First-principles data

* Pb(OH)4 [#80]: r2SCAN+rVV10 cell volume V (Z = 4) 329.8 Å³
* Li5SbO [F-43m]: PBE cell volume V (Z = 4) 474.7 Å³, volume per atom 16.95 Å³
* FeIn [#191]: HISS cell volume V (Z = 3) 117.5 Å³, volume per atom 19.58 Å³
* YCuO3 [#194]: r2SCAN+U cell volume V 122.5 Å³, number of formula units Z 2
* W2AuPd3 [#25]: r2SCAN+D3(BJ)+SOC cell volume V 89.97 Å³, number of formula units Z 1
* delafossite AgInO2 [R-3m]: r2SCAN-L cell volume V (hexagonal axes, 12 atoms) 180.1 Å³
* C6H24Cl6N3Sb [P-1]: r2SCAN+rVV10 cell volume V (Z = 2) 890.4 Å³, volume per atom 11.13 Å³
* UHfNb2C4 [#160]: r2SCAN cell volume V (hexagonal axes) 298.6 Å³, number of formula units Z 3
* AgNiIn2 [P3m1]: PET-OMat-S (machine-learned potential) cell volume V (4 atoms) 78.57 Å³
* β-lithium metagallate: optB88-vdW cell volume V (Z = 4) 175.5 Å³, volume per atom 10.97 Å³
* NbZnGa2 [#123]: r2SCAN+rVV10 cell volume V 60.68 Å³, number of atoms in the cell 4, volume per atom 15.17 Å³
* RbYO2 [#166]: r2SCAN cell volume V (hexagonal axes, Z = 3) 205.0 Å³
* NaTiAlTaO6 [R3]: SevenNet-0 (machine-learned potential) cell volume V (hexagonal axes, Z = 3) 355.2 Å³, volume per atom 11.84 Å³
* Sr3CdCl8 [#166]: vdW-DF3-opt2 cell volume V (hexagonal axes, 36 atoms) 1035 Å³
* MnFePtNi9 [#99]: PBE cell volume V (Z = 1) 139.1 Å³, volume per atom 11.59 Å³
* LaCuSb [#194]: r2SCAN cell volume V 298.2 Å³, number of atoms in the cell 12
* CsLaLuF7 [#38]: SevenNet-0 (machine-learned potential) cell volume V (20 atoms) 384.8 Å³
* RbKBi2O6 [#148]: r2SCAN cell volume V (hexagonal axes) 1064 Å³, number of formula units Z 6, volume per atom 17.73 Å³
* BaPtSn [#198]: r2SCAN cell volume V (Z = 4) 365.2 Å³
* ZrTiAg [#129]: r2SCAN+SOC cell volume V (Z = 2) 114.3 Å³, volume per atom 19.04 Å³
* Mn3FePd2 [#123]: PET-OMat-S (machine-learned potential) (remark: doubtful: it relaxed to a cell whose proportions differ from the given one's by over 8%) cell volume V (Z = 1) 83.73 Å³, volume per atom 13.95 Å³
* Ni2Ir3Be [#123]: r2SCAN cell volume V (6 atoms) 71.46 Å³
* Mg3CdO4 [C2/m]: PBE cell volume V (16 atoms) 170.9 Å³, volume per atom 10.68 Å³
* MnIr2Se4 [#227]: r2SCAN+rVV10 cell volume V (56 atoms) 1164 Å³